Within r2SCAN, SnGaSr (space group #194) (remark: metallic, and in good metals electrons carry most of the heat) is found to have a κ<sub>e</sub> (Wiedemann–Franz, 300 K) of 10 W/mK, a Pugh ratio (K/G) of 1.41, a longitudinal sound velocity of 3.93 km/s, a speed of sound (transverse waves) of 2.37 km/s, a Debye-averaged speed of sound of 2.62 km/s, a Debye temperature θ<sub>D</sub> of 256 K and a minimum lattice thermal conductivity κ<sub>min</sub> of 0.52 W/mK.
Within r2SCAN+U, BiNiO3 (space group R3) is found to have a N(E<sub>F</sub>) including spin-orbit coupling of 0.16 per eV per atom.
IrNi<sub>4</sub>W (space group #216) was studied in r2SCAN, where its mean Bader charge on tungsten atoms equals 1.07 e, its mean Bader charge on nickel atoms equals -0.09 e and its mean Bader charge on iridium atoms equals -0.69 e.
Within HSE06+D3(BJ), a 2D slab of ordered Hf<sub>0.5</sub>Ti<sub>0.5</sub>SeTe (space group #8) (3-layer slab) is found to have a work function Φ of 4.97 eV.
Within WC, LiNbRhGa (space group F-43m) is found to have an effective mass of electrons of 0.27 m0.
Within r2SCAN+rVV10, amorphous In-Ge-O (cation ratio In:Ge = 85:15) (remark: a learned potential made the glass) is found to have a harmonic specific heat at 100 K of 0.170 kJ/(kg K), a harmonic specific heat at 150 K of 0.245 kJ/(kg K), a harmonic specific heat at 200 K of 0.302 kJ/(kg K), a harmonic specific heat at 250 K of 0.344 kJ/(kg K), a harmonic specific heat at 300 K of 0.375 kJ/(kg K) and a harmonic specific heat at 400 K of 0.413 kJ/(kg K).
Sn<sub>2</sub>ScNaCl<sub>8</sub> (space group #10) was studied in HSE06, where its computed smallest direct band-gap energy E<sub>g</sub>,dir equals 3.57 eV, its computed E<sub>g</sub> (with SOC) equals 3.48 eV and its computed min. direct gap (incl. SOC) equals 3.53 eV.
ordered K<sub>2</sub>AgAs<sub>0.5</sub>P<sub>0.5</sub> (space group #38) was studied in r2SCAN+rVV10 shifted to the HSE06 gap, where its static refractive index n(0) equals 2.55, its high-frequency relative permittivity equals 6.50, its index of refraction at 589 nm equals 3.14, its optical anisotropy Δn in the long-wavelength limit equals 0.438, its Δn at 589 nm equals 0.938 and its absorption threshold for vertical transitions at α = 1 μm⁻¹ equals 2.21 eV.
Within PBEsol, Lu<sub>2</sub>O<sub>2</sub>Se (space group #164) is found to have a lowest Γ-point phonon frequency excluding acoustic modes (imaginary reported as negative) of 101.3 cm^-1, an average high-frequency dielectric constant of 5.861, a zero-frequency electronic refractive index (directional average) of 2.421 and a birefringence (n<sub>e</sub> − n<sub>o</sub>) of -0.024.
Fluorine substituting for carbon paired with titanium substituting for silicon (F<sub>C</sub>–Ti<sub>Si</sub>) in 4H-SiC (space group #186) was studied in r2SCAN, where its binding energy E<sub>b</sub> for (F<sub>C</sub>-Ti<sub>Si</sub>)<sup>3+</sup> formed from F<sub>C</sub><sup>3+</sup> + Ti<sub>Si</sub><sup>0</sup> (positive if bound) equals 0.76 eV, its binding energy E<sub>b</sub> for (F<sub>C</sub>-Ti<sub>Si</sub>)<sup>+</sup> formed from F<sub>C</sub><sup>+</sup> + Ti<sub>Si</sub><sup>0</sup> (positive if bound) equals 0.92 eV, its binding energy E<sub>b</sub> for (F<sub>C</sub>-Ti<sub>Si</sub>)<sup>0</sup> formed from F<sub>C</sub><sup>0</sup> + Ti<sub>Si</sub><sup>0</sup> (positive if bound) equals 1.70 eV and its binding energy E<sub>b</sub> for (F<sub>C</sub>-Ti<sub>Si</sub>)<sup>-</sup> formed from F<sub>C</sub><sup>0</sup> + Ti<sub>Si</sub><sup>-</sup> (positive if bound) equals 2.25 eV.
TiHfSi (space group #46) was studied in PBEsol, where its elastic-constant Debye temperature T<sub>D</sub> equals 448.3 K.
Within r2SCAN, CrSc<sub>6</sub>Sb<sub>2</sub> (space group #189) is found to have a mean Bader charge on scandium atoms of 1.24 e, a mean Bader charge on chromium atoms of -3.11 e and a mean Bader charge on antimony atoms of -2.16 e.
Bi<sub>3</sub>Mg<sub>4</sub>Cs (space group #123) was studied in PET-MAD-S 1.6 (machine-learned potential), where its enthalpy of formation equals -0.52 eV/atom.
orthorhombic Cu2SnTe3 (121) on top of hexagonal BaNiO3 (10-10) was studied in r2SCAN+rVV10, where its shortest distance across the interface equals 2.18 Å and its interface dipole Δ equals 2.24 eV.
Within r2SCAN, a (20-1)-oriented Bi<sub>6</sub>ZnO<sub>16</sub>S<sub>2</sub> surface (space group #5) (outermost layer Bi, subsurface O, from the bulk band edges) is found to have a surface ionization energy of 5.56 eV.
The (010) surface of Sr3Zn2 (space group Cmmm) was studied in r2SCAN, where its surface energy equals 0.37 J/m^2.
Within r2SCAN, a-ZrO<sub>2</sub> covered by Co<sub>3</sub>Pb (remark: a learned potential made the glass) is found to have a work function of the separated electrode of 4.10 eV and a work of separation W<sub>sep</sub> without relaxation of 0.206 J/m^2.
Within HSE06 + SOC, valence-band holes in InBi<sub>2</sub>AgS<sub>5</sub> (space group #36) is found to have a (S²σ/τ)_max at T = 300 K of 6.6 ×10¹⁰ W/(m K² s), a (S²σ/τ)_max at T = 600 K of 14 ×10¹⁰ W/(m K² s) and a (S²σ/τ)_max at T = 900 K of 18 ×10¹⁰ W/(m K² s).
a (001)-oriented Ni<sub>2</sub>RhNb surface (space group #59) (9.2 Å thick film) was studied in SOGGA, where its near-Fermi-level density of states (DOS, window half-width ≈ 0.2 eV) equals 0.814 states/eV per atom.
InCsSiO<sub>4</sub> (space group #44) was studied in HSE06, where its computed energy band gap equals 4.46 eV.
Within PBEsol, V<sub>3</sub>Ca<sub>2</sub>O<sub>8</sub> (space group #12) ((001)-plane biaxial strain: +1.5%) is found to have a magnetic moment per atom of 0.23 Bohr magnetons per atom.
Within r2SCAN+U, MgCoF5 (space group P21/c) is found to have a volume of 11.8 Å³ per atom.
The (110) surface of BaCaZn (space group P4/mmm) (5.5 Å film) was studied in HSE06 (remark: doubtful: it includes the strain energy of another functional's geometry), where its surface energy equals 0.40 J/m^2.
Within r2SCAN+rVV10, ScBiNa<sub>2</sub>Te<sub>4</sub> (space group #10) is found to have a bulk modulus K of 35 GPa.
Within r2SCAN, Pb3GeO5 (space group P21) is found to have an elastic constant C<sub>46</sub> of 1.8 GPa.
Within r2SCAN, Ga<sub>2</sub>RhMgBa (space group #123) is found to have an elastic constant C<sub>11</sub> of 176 GPa, an elastic constant C<sub>12</sub> of 20.2 GPa, an elastic constant C<sub>13</sub> of 14.4 GPa, an elastic constant C<sub>33</sub> of 143 GPa, an elastic constant C<sub>44</sub> of 22.5 GPa and an elastic constant C<sub>66</sub> of 26.6 GPa.
Within r2SCAN, a (110)-oriented ordered Sc<sub>0.5</sub>Al<sub>0.5</sub>N surface (space group #129) (10.8 Å thick film) is found to have a computed direct band gap of 1.209 eV.
A dilute Te impurity in AlTi<sub>3</sub>C<sub>2</sub> MAX phase was studied in r2SCAN (remark: it replaces Al; with a chemical potential of -0.78 eV for the replaced atom), where its dissolution energy from the elemental solute equals -1.42 eV.
Within r2SCAN, In<sub>4</sub>Au<sub>2</sub>Y<sub>3</sub> (space group #12) is found to have a plasma frequency ω<sub>p</sub> of 2.97 eV, a √⟨v_F²⟩ of 4.36 ×10⁵ m/s, a ρλ of 26.0 ×10⁻¹⁶ Ω m², a minimum plasma frequency of 2.49 eV, a maximum plasma frequency of 3.69 eV and a ρ<sub>0λ</sub> along the best axis of 17.6 ×10⁻¹⁶ Ω m².
ordered ZnSi<sub>0.75</sub>Ge<sub>0.25</sub>N<sub>2</sub> (space group #1) was studied in PBEsol (remark: without LO-TO splitting), where its top zone-centre optical mode equals 896 cm^-1.
a (100)-oriented SnSr<sub>2</sub>S<sub>4</sub> surface (space group #40) (outermost layer half a layer of Sr, subsurface S, from the bulk band edges) was studied in HSE06, where its surface ionization energy equals 5.62 eV.
Within r2SCAN+U, TiMnO<sub>3</sub> (space group #161) (calculated at 600 K) is found to have a κ<sub>lat</sub> (a axis) of 4.0 W/mK, a phonon thermal conductivity along b of 4.0 W/mK and a lattice thermal conductivity along [001] of 3.8 W/mK.